{"formula": "InS", "sg": "R3m, No. 160", "xc": "HSE06+D3", "magnetic moment per atom [μB/atom]": 0.00}
{"formula": "ZrMgN₂", "sg": "R-3m, No. 166", "xc": "r2SCAN", "magnetic moment per atom [μB/atom]": 0.00}
{"formula": "SnMnSb₂O₈", "sg": "Cmmm, No. 65", "xc": "r²SCAN+U", "magnetic moment per atom [μB/atom]": 0.00}
{"formula": "GaMoOBr₄", "sg": "C2, No. 5", "case": "on the lattice of MoGaOCl4", "xc": "r²SCAN+rVV10", "magnetic moment per atom [μB/atom]": 0.14}
{"formula": "YMoGe", "sg": "P4/nmm", "xc": "r²SCAN+rVV10", "magnetic moment per atom [μB/atom]": 0.13}
{"formula": "Ca2V2O7", "sg": "Ima2", "xc": "r2SCAN", "magnetic moment per atom [μB/atom]": 0.00}
{"formula": "CrY₂N", "sg": "C2/m, No. 12", "xc": "LDA", "magnetic moment per atom [μB/atom]": 0.94}
{"formula": "ZrCu₃O₅", "sg": "P-1, No. 2", "xc": "r²SCAN+U", "magnetic moment per atom [μB/atom]": 0.00}
{"formula": "CsOsBr6", "sg": "R-3m", "case": "at 1 GPa", "xc": "rSCAN", "magnetic moment per atom [μB/atom]": 0.38}
{"formula": "VMn₄O₁₀", "sg": "P4₂/mnm, No. 136", "xc": "r²SCAN+U", "magnetic moment per atom [μB/atom]": 0.00}
{"formula": "Cu₂NiRh", "sg": "Pmm2, No. 25", "xc": "PBEsol+SOC", "magnetic moment per atom [μB/atom]": 0.23}
{"formula": "Sr3Cu2Fe2O5S2", "sg": "I4/mmm", "xc": "r2SCAN", "magnetic moment per atom [μB/atom]": 0.00}